DFT results

Calculations on a cadmium substitutional on vanadium (Cd_V) in magnesium vanadium oxide (MgVO3) (Cmcm, No. 63) (1 in every 8 substituted) with r²SCAN+rVV10 yield a calculated E_LUMO − E_HOMO of 0.477 eV.